Simulation summary

1. lanthanum aluminum selenide (La₂Al₂Se) in R-3m: r2SCAN+rVV10 (remark: metallic, and in good metals electrons carry most of the heat) r²SCAN Wiedemann-Franz electronic thermal conductivity κ_el at 300 K 12 W/m-K, K/G 1.46, longitudinal speed of sound 5.02 km/s, transverse speed of sound 3.00 km/s, mean sound velocity v_m 3.32 km/s, Debye temperature θ_D 331 K, κ_min 0.69 W/m-K
2. Ga₁₆Ge₁₅As₈Te₈ in P3m1: r2SCAN meta-GGA theoretical density 5.14 g/cm^3, ΔE vs. competing phases 102 meV atom⁻¹, E_coh 3.28 eV/atom, total density of states (TDOS) at E_F 0.01 per eV per atom
3. iron zinc silicide (Fe₉ZnSi₂) in I4/mmm: r2SCAN meta-GGA volume per atom 11.5 Å³ per atom
4. Rh₂GeSb in Pmn2₁: r2SCAN meta-GGA 5s-projected electron count per Sb site in the occupied bands 1.5, occupied Sb 5s band center relative to the Fermi level -10.30 eV, 5p-projected electron count per Sb site in the occupied bands 3.1, occupied Sb 5p band center relative to the Fermi level -4.30 eV
5. ScZrNi2 in Fm-3m: AM05 density of electronic states g(E) within roughly 0.2 eV on either side of the Fermi level 0.871 states/eV per atom, average band velocity magnitude at E_F 3.850 10⁵ m/s
6. AuGeF₆ in P-1: r2SCAN+rVV10 mean Bader charge on gold atoms 1.31 e, mean Bader charge on germanium atoms 2.79 e, mean Bader charge on fluorine atoms -0.68 e
7. Y6PoO12 in R-3: r2SCAN meta-GGA enthalpy of formation -3.29 eV/atom
8. a-Ta₀.₅La₀.₃₁Hf₀.₁₉O₂.₁: r2SCAN+rVV10 (remark: a learned potential made the glass) harmonic vibrational heat capacity per unit mass at 500 K 0.344 kJ/(kg K), harmonic vibrational heat capacity per unit mass at 600 K 0.355 kJ/(kg K)
9. zinc iridium niobium oxide (ZnIrNbO₆) in P4₂nm: r2SCAN meta-GGA electron effective mass 3.80 mₑ
10. NaBaHgBi intermetallic in F-43m: HSE06 hybrid DFT theoretical E_g (direct) 1.084 eV
11. strontium manganese vanadium oxide (Sr₁₆MnV₇O₃₂) in Pmmm: r2SCAN+U enthalpy of formation -2.98 eV/atom
12. Sn(NH2)2F2 in C2/m: r2SCAN+rVV10 K/G 2.51, longitudinal speed of sound 4.25 km/s, transverse speed of sound 2.17 km/s, mean sound velocity v_m 2.43 km/s, Debye temperature θ_D 345 K, κ_min 1.1 W/m-K
13. gold tin antimonide (AuSn₂Sb) in R-3m: PET-OMat-S (machine-learned potential) min. optical phonon freq. at Γ (imag. as negative) 76.64 1/cm
14. LiGaSi₂O₆ in C222: GGA-PBEsol electron effective mass 0.53 mₑ
15. BaIrF6 in R-3: r2SCAN meta-GGA Ba phonon band center 92 1/cm, Ir phonon band center 190 1/cm, F phonon band center 310 1/cm
16. copper magnesium vanadium oxide (CuMgVO₄) in Cmcm: Meep, on r2SCAN with the gap of HSE06 polarization extinction ratio (PER) of the wire grid at 248 nm 18.9 dB, optical transmission through the wire-grid polarizer (WGP) at 248 nm 52 %
17. CdCN₃H₆I₃ in Cc, hole-type charge carriers: HSE06+SOC Seebeck coefficient at 600 K and a carrier concentration of 1e+18 cm⁻³ 683 μV/K, Seebeck coefficient at 600 K and a carrier concentration of 1e+19 cm⁻³ 485 μV/K, Seebeck coefficient at 600 K and a carrier concentration of 1e+20 cm⁻³ 291 μV/K, Seebeck coefficient at 600 K and a carrier concentration of 1e+21 cm⁻³ 106 μV/K
18. palladium diarsenide/boron phosphide (001) Schottky contact: r2SCAN meta-GGA interfacial energy 0.84 J/m2
19. strontium palladium sulfide (SrPd₂S₃) in P4₁2₁2: r2SCAN shifted to the HSE06 gap refractive index for 589 nm light polarised normal to the c axis 2.92, refractive index n in the crystallographic c direction at λ = 589 nm 3.76
20. strontium iridium boride (SrIr₂B₂) in Fddd: r2SCAN meta-GGA unscreened Drude plasma energy 2.38 eV, minimum Drude plasma frequency over polarization directions 1.90 eV, energy of the lowest-lying plasmon 15.57 eV, solar absorptance α_s (opaque) 55 %, light transmittance τ_v of a 10 nm layer 32 %, spectral width of the indefinite-permittivity range 0.00 eV
21. ZnP₂S₆ in C2/c: r2SCAN meta-GGA √⟨u²⟩ per Cartesian component for Zn at 0 K 0.053 Å, √⟨u²⟩ per Cartesian component for P at 0 K 0.048 Å, √⟨u²⟩ per Cartesian component for S at 0 K 0.058 Å
22. lead tantalum oxide (PbTa₂O₆) in R-3m: r2SCANh theoretical electronic band gap 4.37 eV
23. TiMnTe4 in P-3m1: r2SCAN+rVV10 a 3.841 Å, lattice parameter c 12.79 Å, theoretical density 6.229 g/cm^3, average nearest-neighbour interatomic distance 2.737 Å
24. Mg₂PdGa₈ intermetallic in P4/mmm: r2SCAN meta-GGA absorptive part of the interband relative permittivity at 0.5 eV 181, absorptive part of the interband relative permittivity at 0.75 eV 101, absorptive part of the interband relative permittivity at 1 eV 62, absorptive part of the interband relative permittivity at 1.25 eV 49, absorptive part of the interband relative permittivity at 1.5 eV 43, absorptive part of the interband relative permittivity at 2 eV 28